Computed values

[PET-OMAD-S (machine-learned potential)] Pt2Ni3Al5 (No. 123): unit cell volume (10 atoms) = 127.5 Å³
[r2SCAN meta-GGA] Ru3Ge (No. 11): unit cell volume = 1091 Å³, number of atoms in the cell = 80